Crystal & Space group & Method & Result \\
\hline
PdMo6Te6 & C2 & r2SCAN+rVV10 & ω_p 1.15 eV; v_F,rms 1.66 ×10⁵ m/s; bulk resistivity × electron mean free path 68.2 ×10⁻¹⁶ Ω m²; minimum plasma frequency 0.86 eV; maximum plasma energy ħω_p 1.48 eV; ρλ product along the best axis 42.8 ×10⁻¹⁶ Ω m² \\
V₁₂FeAl₃ intermetallic & Pmmm, orthorhombic & DFT-r2SCAN & ω_p 2.44 eV; v_F,rms 1.72 ×10⁵ m/s; bulk resistivity × electron mean free path 15.6 ×10⁻¹⁶ Ω m²; minimum plasma frequency 2.27 eV; maximum plasma energy ħω_p 2.68 eV; ρλ product along the best axis 12.9 ×10⁻¹⁶ Ω m² \\
ZrPt5Al & P4/mmm & DFT-r2SCAN & ω_p 4.35 eV; v_F,rms 6.80 ×10⁵ m/s; bulk resistivity × electron mean free path 19.5 ×10⁻¹⁶ Ω m²; minimum plasma frequency 2.94 eV; maximum plasma energy ħω_p 4.90 eV; ρλ product along the best axis 15.4 ×10⁻¹⁶ Ω m² \\
PtBi₃ intermetallic & Im3̄, cubic & r2SCAN+rVV10 & ω_p 3.58 eV; v_F,rms 5.20 ×10⁵ m/s; bulk resistivity × electron mean free path 22.2 ×10⁻¹⁶ Ω m² \\
zinc antimonide (Zn₆Sb) & P4/mmm, tetragonal & DFT-r2SCAN & ω_p 8.29 eV; v_F,rms 12.1 ×10⁵ m/s; bulk resistivity × electron mean free path 9.22 ×10⁻¹⁶ Ω m²; minimum plasma frequency 8.13 eV; maximum plasma energy ħω_p 8.58 eV; ρλ product along the best axis 8.48 ×10⁻¹⁶ Ω m² \\
BaPtAu₁₁ intermetallic & C2/m, monoclinic & DFT-r2SCAN & ω_p 4.55 eV; v_F,rms 7.53 ×10⁵ m/s; bulk resistivity × electron mean free path 19.2 ×10⁻¹⁶ Ω m²; minimum plasma frequency 3.54 eV; maximum plasma energy ħω_p 5.01 eV; ρλ product along the best axis 16.4 ×10⁻¹⁶ Ω m² \\
Sr2MgCu3Ga4 & P-4m2 & DFT-r2SCAN & ω_p 5.46 eV; v_F,rms 6.62 ×10⁵ m/s; bulk resistivity × electron mean free path 11.4 ×10⁻¹⁶ Ω m²; minimum plasma frequency 4.41 eV; maximum plasma energy ħω_p 5.92 eV; ρλ product along the best axis 9.35 ×10⁻¹⁶ Ω m² \\
BaRh₂Ga intermetallic & R3̄m, rhombohedral & DFT-r2SCAN & ω_p 3.78 eV; v_F,rms 4.05 ×10⁵ m/s; bulk resistivity × electron mean free path 16.6 ×10⁻¹⁶ Ω m²; minimum plasma frequency 1.70 eV; maximum plasma energy ħω_p 4.47 eV; ρλ product along the best axis 12.0 ×10⁻¹⁶ Ω m² \\
Hf3GeN2 & P63/mmc & DFT-r2SCAN & ω_p 4.50 eV; v_F,rms 6.14 ×10⁵ m/s; bulk resistivity × electron mean free path 15.6 ×10⁻¹⁶ Ω m²; minimum plasma frequency 4.44 eV; maximum plasma energy ħω_p 4.53 eV; ρλ product along the best axis 15.2 ×10⁻¹⁶ Ω m² \\
Sr₂PdGa₁₀ intermetallic & I4/mmm, tetragonal & DFT-r2SCAN & ω_p 4.73 eV; v_F,rms 7.72 ×10⁵ m/s; bulk resistivity × electron mean free path 18.0 ×10⁻¹⁶ Ω m²; minimum plasma frequency 2.84 eV; maximum plasma energy ħω_p 5.43 eV; ρλ product along the best axis 14.0 ×10⁻¹⁶ Ω m² \\
CaFe2PN & Cmcm & DFT-r2SCAN & ω_p 0.73 eV; v_F,rms 1.91 ×10⁵ m/s; bulk resistivity × electron mean free path 206 ×10⁻¹⁶ Ω m²; minimum plasma frequency 0.51 eV; maximum plasma energy ħω_p 0.95 eV; ρλ product along the best axis 144 ×10⁻¹⁶ Ω m² \\
Ca₃Au₄Zn₄ intermetallic & Immm, orthorhombic & DFT-r2SCAN & ω_p 4.37 eV; v_F,rms 5.96 ×10⁵ m/s; bulk resistivity × electron mean free path 17.1 ×10⁻¹⁶ Ω m²; minimum plasma frequency 3.85 eV; maximum plasma energy ħω_p 5.14 eV; ρλ product along the best axis 12.7 ×10⁻¹⁶ Ω m² \\